Calculations on trigonal HgAs$_{2}$O$_{6}$ (P$\bar{3}$1m) with PBEsol, with HSE06's band energies yield an acoustic phonons' share of the electrons' resistance, to the nearest 5% of 0.00 %, a momentum relaxation time of electrons of 27 fs, an electron mobility from full matrix elements, along the best axis of 210 cm²/(V s), a size of the Seebeck coefficient with 10¹⁸ electrons per cm³, by that model of 280 μV/K, an electrons' density-of-states mass on HSE06's bands of 0.24 mₑ and an electron mobility in the basal plane, where the crystal is tetragonal, trigonal or hexagonal of 210 cm²/(V s).